DFT results

r2SCAN+rVV10 run on BaInSb (Pnma, orthorhombic) finished: bulk modulus = 33 GPa
optB88-vdW run on CdTe (Pnma, orthorhombic) finished: bulk modulus = 20 GPa [measured: CdTe (zincblende, F-43m): bulk modulus 42.4 GPa]
r2SCAN+rVV10 run on CrNb2SiO10 (P-4) finished: bulk modulus = 63 GPa
DFT-r2SCAN run on Y2Pt2O7 (Fd-3m, cubic) finished: bulk modulus = 212 GPa
DFT-r2SCAN run on SrLaAgSn (F-43m, cubic) finished: bulk modulus = 46 GPa
DFT-r2SCAN run on Hf3GaC (Pm-3m) finished: bulk modulus = 156 GPa
r2SCAN+rVV10 run on Cs3AuSe2 (R-3c, rhombohedral) finished: bulk modulus = 17 GPa
PET-OMat-S (machine-learned potential) run on MgScZnGa (Pmmm) finished: bulk modulus = 65 GPa
DFT-r2SCAN run on β-CuCl finished: bulk modulus = 56 GPa [measured: CuCl (sphalerite, F-43m): bulk modulus 39.3 GPa]
DFT-r2SCAN run on Fe6CoGe (R-3m, rhombohedral) finished: bulk modulus = 169 GPa
DFT-r2SCAN run on Ca2Rh3Bi (R-3m, rhombohedral) finished: bulk modulus = 110 GPa
DFT-PBEsol run on Ca4Mg4SnGe3 (I4mm, tetragonal) finished: bulk modulus = 46 GPa
PET-OMat-S (machine-learned potential) run on Cs4Cd2SnSi (Amm2, orthorhombic) finished: bulk modulus = 11 GPa
MACE-MPA-0+D3(BJ) (machine-learned potential) run on La2YLuO6 (P21/c) finished: bulk modulus = 146 GPa
DFT-r2SCAN run on MnPt5Ge (P4/mmm) finished: bulk modulus = 211 GPa
DFT-r2SCAN run on LaY2ZrN4 (P2/m, monoclinic) finished: bulk modulus = 177 GPa
DFT-r2SCAN run on TaAu4 (I4/mmm, tetragonal) finished: bulk modulus = 169 GPa
DFT-r2SCAN run on Mg15Zr (P-6m2, hexagonal) finished: bulk modulus = 43 GPa
DFT-PBEsol run on Ti5Cu3 (P4/mmm, tetragonal) finished: bulk modulus = 137 GPa
DFT-PBEsol run on Cd2In2O5 (R3m) finished: bulk modulus = 131 GPa
PET-MAD-S 1.6 (machine-learned potential) run on Nb12Bi3Sb (Fm-3, cubic) finished: bulk modulus = 143 GPa
PET-OMAD-S (machine-learned potential) run on Ti3Ge (Pm-3m, cubic) finished: bulk modulus = 117 GPa
DFT-r2SCAN run on Y2MgSnO6 (R3) finished: bulk modulus = 132 GPa
DFT-r2SCAN run on Y3AsP2 (I4/mmm, tetragonal) finished: bulk modulus = 87 GPa
DFT-r2SCAN run on Zr(SeO3)2 (P21/c) finished: bulk modulus = 40 GPa
DFT-r2SCAN run on SrScSi (P4/nmm, tetragonal) finished: bulk modulus = 46 GPa
DFT-r2SCAN run on MnIr2Ga4 (R-3m, rhombohedral) finished: bulk modulus = 164 GPa
r2SCAN+rVV10 run on Ba5Sr5Bi6 (Amm2, orthorhombic) finished: bulk modulus = 29 GPa
DFT-PBEsol run on BaIrAs2 (R-3m) finished: bulk modulus = 88 GPa
PET-OMat-S (machine-learned potential) run on SrFeRhAs2 (F222, orthorhombic), F222-ordered finished: bulk modulus = 70 GPa
PET-MAD-S 1.6 (machine-learned potential) run on CaOF (C2/m, monoclinic) finished: bulk modulus = 91 GPa
DFT-r2SCAN run on K2Cu(CO3)2 (Fdd2) finished: bulk modulus = 39 GPa